First-principles data

## GaAlS3 [P-3m1, No. 164], no spin
r2SCAN+rVV10 results
atomic volume: 18.4 Å^3/atom

## AlBiO4 [Cmcm, No. 63]
r²SCAN results
atomic volume: 12.0 Å^3/atom

## Li2CaSnBr6 [R3]
r2SCAN+rVV10 results
atomic volume: 27.8 Å^3/atom

## neon [Fm-3m, No. 225]
r2SCAN+rVV10 results
atomic volume: 16.3 Å^3/atom